Simulation summary

| crystal | space group | system | functional | classification margin from one-shot GW [eV] | signed inversion gap at the G0W0 level (negative when bands are inverted) [eV] | persistent inversion energy in the single-shot GW approximation [eV] |
|---|---|---|---|---|---|---|
| Y₂PtBiSb (yttrium platinum bismuth antimonide) | P6̄m2 | start: HSE06 | G0W0 from HSE06 with spin-orbit coupling | 0.48 | -0.50 | -0.48 |